Simulation summary

PBEsol+DMFT at 600 K with a fixed double counting, paramagnetic run on cubic Ti3Mn (Fm-3m), double counting: fixed, bands: pbesol, kelvin: 600 finished: gap in the paramagnetic DMFT spectral function = 0.0 eV, DFT+DMFT mass enhancement factor = 1.47, Sommerfeld coefficient γ per formula unit from DMFT = 31.6 mJ/(mol K²), largest long-lived local moment of the paramagnet along a single axis from dynamical mean-field theory = 0.97 Bohr magnetons, maximum root-mean-square z component of the instantaneous local moment in DMFT = 2.38 Bohr magnetons
r2SCAN+DMFT at 600 K with a fixed double counting, paramagnetic run on Sc2Co2NiCuIn2 (P-4m2), double counting: fixed, bands: r2scan, kelvin: 600 finished: gap in the paramagnetic DMFT spectral function = 0.0 eV, largest long-lived local moment of the paramagnet along a single axis from dynamical mean-field theory = 0.54 Bohr magnetons, maximum root-mean-square z component of the instantaneous local moment in DMFT = 1.48 Bohr magnetons
PBEsol+DMFT at 600 K with a fixed double counting, paramagnetic run on monoclinic Fe18Al20Ge (P2/m), double counting: fixed, bands: pbesol, kelvin: 600 finished: gap in the paramagnetic DMFT spectral function = 0.0 eV, DFT+DMFT mass enhancement factor = 2.22, Sommerfeld coefficient γ per formula unit from DMFT = 290.9 mJ/(mol K²), largest long-lived local moment of the paramagnet along a single axis from dynamical mean-field theory = 1.06 Bohr magnetons, maximum root-mean-square z component of the instantaneous local moment in DMFT = 1.93 Bohr magnetons
PBEsol+DMFT at 600 K with a fixed double counting, paramagnetic run on tetragonal Ni2Pd11InTe4 (P4/mmm), double counting: fixed, bands: pbesol, kelvin: 600 finished: gap in the paramagnetic DMFT spectral function = 0.0 eV, DFT+DMFT mass enhancement factor = 1.61, Sommerfeld coefficient γ per formula unit from DMFT = 28.6 mJ/(mol K²), largest long-lived local moment of the paramagnet along a single axis from dynamical mean-field theory = 0.52 Bohr magnetons, maximum root-mean-square z component of the instantaneous local moment in DMFT = 1.05 Bohr magnetons
PBEsol+DMFT at 600 K with a fixed double counting, paramagnetic run on TiCrGe (I4/mmm) finished: gap in the paramagnetic DMFT spectral function = 0.0 eV, DFT+DMFT mass enhancement factor = 1.70, Sommerfeld coefficient γ per formula unit from DMFT = 14.5 mJ/(mol K²), DMFT instantaneous local magnetic moment = 2.22 Bohr magnetons, long-lived local magnetic moment (DMFT) = 0.90 Bohr magnetons
PBEsol+DMFT at 300 K with a fixed double counting, paramagnetic run on Sc3Co3SnGe2 (P-62m), double counting: fixed, kelvin: 300 finished: gap in the paramagnetic DMFT spectral function = 0.0 eV, DFT+DMFT mass enhancement factor = 2.40, Sommerfeld coefficient γ per formula unit from DMFT = 58.7 mJ/(mol K²), largest long-lived local moment of the paramagnet along a single axis from dynamical mean-field theory = 0.50 Bohr magnetons, maximum root-mean-square z component of the instantaneous local moment in DMFT = 1.52 Bohr magnetons
PBEsol+DMFT at 600 K with a fixed double counting, paramagnetic run on tetragonal Ti5Co2CuC5 (P4/mmm), double counting: fixed, bands: pbesol, kelvin: 600 finished: gap in the paramagnetic DMFT spectral function = 0.0 eV, DFT+DMFT mass enhancement factor = 2.29, Sommerfeld coefficient γ per formula unit from DMFT = 45.5 mJ/(mol K²), largest long-lived local moment of the paramagnet along a single axis from dynamical mean-field theory = 0.92 Bohr magnetons, maximum root-mean-square z component of the instantaneous local moment in DMFT = 1.61 Bohr magnetons
PBEsol+DMFT at 600 K with a fixed double counting, paramagnetic run on VPdGe (Pnma), double counting: fixed, bands: pbesol, kelvin: 600 finished: gap in the paramagnetic DMFT spectral function = 0.0 eV, DFT+DMFT mass enhancement factor = 2.77, Sommerfeld coefficient γ per formula unit from DMFT = 21.0 mJ/(mol K²), largest long-lived local moment of the paramagnet along a single axis from dynamical mean-field theory = 1.51 Bohr magnetons, maximum root-mean-square z component of the instantaneous local moment in DMFT = 2.42 Bohr magnetons
PBEsol+DMFT at 600 K with a fixed double counting, paramagnetic run on tetragonal RaPd2P4 (I4/mmm) finished: gap in the paramagnetic DMFT spectral function = 0.0 eV, DFT+DMFT mass enhancement factor = 1.02, Sommerfeld coefficient γ per formula unit from DMFT = 4.6 mJ/(mol K²), DMFT instantaneous local magnetic moment = 0.748 Bohr magnetons, long-lived local magnetic moment (DMFT) = 0.00 Bohr magnetons
r2SCAN+DMFT at 600 K with a fixed double counting, paramagnetic run on hexagonal ScMn6Ge6 (P6/mmm) finished: gap in the paramagnetic DMFT spectral function = 0.0 eV, maximum root-mean-square z component of the instantaneous local moment in DMFT = 2.48 Bohr magnetons, largest long-lived local moment of the paramagnet along a single axis from dynamical mean-field theory = 1.68 Bohr magnetons
r2SCAN+DMFT at 600 K with a fixed double counting, paramagnetic run on tetragonal BaPt2As2 (I4/mmm) finished: gap in the paramagnetic DMFT spectral function = 0.0 eV, DFT+DMFT mass enhancement factor = 1.03, Sommerfeld coefficient γ per formula unit from DMFT = 6.1 mJ/(mol K²), maximum root-mean-square z component of the instantaneous local moment in DMFT = 0.90 Bohr magnetons, largest long-lived local moment of the paramagnet along a single axis from dynamical mean-field theory = 0.04 Bohr magnetons
PBEsol+DMFT at 600 K with a fixed double counting, paramagnetic run on monoclinic ZnTi5N6 (C2/m) finished: gap in the paramagnetic DMFT spectral function = 0.0 eV, DFT+DMFT mass enhancement factor = 1.18, Sommerfeld coefficient γ per formula unit from DMFT = 12.8 mJ/(mol K²), maximum root-mean-square z component of the instantaneous local moment in DMFT = 1.43 Bohr magnetons, largest long-lived local moment of the paramagnet along a single axis from dynamical mean-field theory = 0.09 Bohr magnetons
PBEsol+DMFT at 600 K with a fixed double counting, paramagnetic run on rhombohedral Ni3Pt2Cu3 (R-3m), double counting: fixed, bands: pbesol, kelvin: 600 finished: gap in the paramagnetic DMFT spectral function = 0.0 eV, DFT+DMFT mass enhancement factor = 1.67, Sommerfeld coefficient γ per formula unit from DMFT = 43.2 mJ/(mol K²), largest long-lived local moment of the paramagnet along a single axis from dynamical mean-field theory = 0.30 Bohr magnetons, maximum root-mean-square z component of the instantaneous local moment in DMFT = 1.04 Bohr magnetons
PBEsol+DMFT at 600 K with a fixed double counting, paramagnetic run on orthorhombic ZrTiNi2H6 (Amm2) finished: gap in the paramagnetic DMFT spectral function = 0.0 eV, DFT+DMFT mass enhancement factor = 1.24, Sommerfeld coefficient γ per formula unit from DMFT = 8.1 mJ/(mol K²), maximum root-mean-square z component of the instantaneous local moment in DMFT = 1.63 Bohr magnetons, largest long-lived local moment of the paramagnet along a single axis from dynamical mean-field theory = 0.10 Bohr magnetons
PBEsol+DMFT at 600 K with a fixed double counting, paramagnetic run on hexagonal ScTiFe3Si (P63mc), double counting: fixed, bands: pbesol, kelvin: 600 finished: gap in the paramagnetic DMFT spectral function = 0.0 eV, DFT+DMFT mass enhancement factor = 2.41, Sommerfeld coefficient γ per formula unit from DMFT = 103.3 mJ/(mol K²), largest long-lived local moment of the paramagnet along a single axis from dynamical mean-field theory = 0.98 Bohr magnetons, maximum root-mean-square z component of the instantaneous local moment in DMFT = 1.98 Bohr magnetons
r2SCAN+DMFT at 600 K with a fixed double counting, paramagnetic run on hexagonal VPdAs (P-62m), double counting: fixed, bands: r2scan, kelvin: 600 finished: gap in the paramagnetic DMFT spectral function = 0.0 eV, largest long-lived local moment of the paramagnet along a single axis from dynamical mean-field theory = 1.35 Bohr magnetons, maximum root-mean-square z component of the instantaneous local moment in DMFT = 2.30 Bohr magnetons